hexagonal Mg3ZnAl3Ge2 [No. 189] by r2SCAN meta-GGA => quadrupole coupling size (Zn) 3.12 MHz, highest NQR line (Zn) 0.937 MHz, field gradient Vzz (Al) -0.16 ×10²¹ V/m², field gradient's asymmetry (Al) 0.40, quadrupole coupling size (Al) 0.553 MHz, highest NQR line (Al) 0.161 MHz
AuS [C2/m] by r2SCAN+rVV10 => mean Bader charge (Au) 0.27 e, mean Bader charge (S) -0.27 e
tetragonal ZnGaAl2 [No. 123] by r2SCAN meta-GGA => states at the Fermi level 0.33 per eV per atom
monoclinic CaInO2I [No. 12] by MACE-MPA-0 (machine-learned potential) => lowest optical phonon at the zone centre (negative if imaginary) 40.50 cm⁻¹
monoclinic RbMo2O2F9 [No. 13] by r2SCAN+rVV10 => electron mass (at 3° from a) 11 m_e
monoclinic Na3Ca2OsO6 [No. 12] by r2SCAN meta-GGA => electrons per atom (filled shells, Os 5d) 5.3, band centre from the valence band top (filled shells, Os 5d) -4.14 eV, electrons per atom (filled shells, O 2p) 5.2, band centre from the valence band top (filled shells, O 2p) -3.06 eV
Ni4Ge3Si [P21/m] by r2SCAN meta-GGA => elastic constant (C44) 87.3 GPa, elastic constant (C55) 122 GPa, elastic constant (C66) 122 GPa, elastic constant (C15) 4.7 GPa, elastic constant (C25) -0.6 GPa, elastic constant (C35) -6.9 GPa
rhombohedral CaCrTi(PO4)3 [No. 161] by r2SCAN+U (remark: without scattering by spins) => lattice thermal conductivity along a at 300 K by the Boltzmann equation in r2SCAN+U 2.19 W/(m K), lattice thermal conductivity along b at 300 K by the Boltzmann equation in r2SCAN+U 2.19 W/(m K), lattice thermal conductivity along c at 300 K by the Boltzmann equation in r2SCAN+U 1.96 W/(m K), lattice thermal conductivity in its best direction at 300 K by the Boltzmann equation in r2SCAN+U 2.19 W/(m K), mean lattice thermal conductivity with one isotope of each element at 300 K by the Boltzmann equation in r2SCAN+U 2.12 W/(m K)